crystal, symmetry, case, theory, remark, result
Mg1 O6 Sc2 Sn1, "R3, no. 146", -, r2SCAN, -, "maximum phonon frequency 718 cm-1; ω_LO,max at Γ 718 cm-1; phonon band center 373 cm-1; first-moment Debye temperature 716 K; widest gap in the phonon density of states 13 cm-1; zero-point energy 69.4 meV atom⁻¹"
Mg2 O4 Pd1, "Imma, no. 74", -, r2SCAN, -, elastic constant C11 236 GPa; elastic constant C12 79.5 GPa; elastic constant C13 119 GPa; elastic constant C22 300 GPa; elastic constant C23 127 GPa; elastic constant C33 200 GPa
As3 Ga2 In4 P3, "P-4m2, no. 115", -, SG4, -, hole effective mass (harmonic mean over directions) 0.068 m_0; shear modulus (VRH average) 32.60 GPa; isotropic Young's modulus in the Voigt–Reuss–Hill (VRH) scheme 84.08 GPa; elastic stiffness c11 117.0 GPa; elastic stiffness c12 29.82 GPa
Cd1 Cu2 S2 Si1 Te2, "Fmm2, no. 42", point defect N_Te, r2SCAN with HSE06 band edges, -, number of unpaired electrons (q = 0) 1; number of unpaired electrons (q = -1) 0.00
Ge2 S4 Si1, "P2_1/c, no. 14", point defect Al_Si, HSE06, further charges may be stable, (+/-) level relative to the valence band maximum 0.52 eV; (+/-) level's depth below the conduction band minimum 2.52 eV
Ca3Al3SbSi2O14, P321, "neutral Ca vacancy, Ca-rich", r2SCAN, -, total magnetic moment change ΔM 0.0 μB
boron nitride, "P6_3/mmc, no. 194", "lithium interstitial migration, hexagonal, +1 charge state", HSE06, -, migration barrier within the (0 0 1) plane 0.48 eV
Ga2 Ti2 V1, "P4/mbm, no. 127", -, r2SCAN, -, EFG tensor eigenvalue V_zz for Ti 2.09 ×10²¹ V/m²; η_Q(Ti) 0.21; magnitude of the Ti quadrupole coupling constant 12.5 MHz; maximum titanium nuclear quadrupole resonance (NQR) frequency 2.66 MHz; EFG tensor eigenvalue V_zz for V 1.63 ×10²¹ V/m²; η_Q(V) 0.00
In1 P4 Sn1 Tl1 Zn1, "I-4, no. 82", -, PBEsol+D3(BJ), -, E_f -0.05 eV per atom
TiMo3S6Te2, P3m1, -1.5% biaxial strain in the (0001) plane, rVV10, -, softest optical mode frequency at q = 0 (negative if unstable) 16.37 cm-1
B4 Cr3 W2, "P2_1/c, no. 14", -, r2SCAN, -, magnetization M 0.00 μ_B/atom
C22H18O8Zn, "C2, no. 5", -, HSE06, -, calculated E_gap 3.11 eV
As1 Bi1 Ca1 O6 Zn1, "P2_1/c, no. 14", -, r2SCAN, -, E_f -1.92 eV per atom
C4H10N4O2, "P2_1/c, no. 14", +3.6% shear deformation between [010] and [001], rVV10, doubtful, m_e* 2.93 m_0
Cu2 In1 Ti2, "P4/mbm, no. 127", -, r2SCAN, -, EFG tensor eigenvalue V_zz for Ti 4.58 ×10²¹ V/m²; η_Q(Ti) 0.08; magnitude of the Ti quadrupole coupling constant 27.4 MHz; maximum titanium nuclear quadrupole resonance (NQR) frequency 5.86 MHz; EFG tensor eigenvalue V_zz for Cu 2.57 ×10²¹ V/m²; η_Q(Cu) 0.18
Ca3 Ga3 Ge2 Zn1, "P-62m, no. 189", -, r2SCAN, -, interband contribution to ε_2 at 0.5 eV 12; interband contribution to ε_2 at 0.75 eV 13; interband contribution to ε_2 at 1 eV 30; interband contribution to ε_2 at 1.25 eV 43; interband contribution to ε_2 at 1.5 eV 33; interband contribution to ε_2 at 2 eV 38